* As4Ca2Ni3 (P4mm, #99), Pb_{As} defect (5-fold site), 1 of 16 replaced: DFT-LDA (remark: doubtful: it includes the strain energy of another functional's geometry) ΔE_sub 1.46 eV
* β-CCuNS (P63mc, #186), Zn_{Cu} defect, 1 of 8 replaced: GGA-PBEsol ΔE_sub 1.38 eV
* Al3Ga2O8 (C2/m, #12), S_{O} defect (site 1 of 3), 1 of 16 replaced: DFT-LDA (remark: doubtful: it includes the strain energy of another functional's geometry) ΔE_sub 4.93 eV
* Au2Ba5Bi (Fmmm, #69), Rb_{Ba} defect (14-fold site), 1 of 20 replaced: HSE ΔE_sub 0.48 eV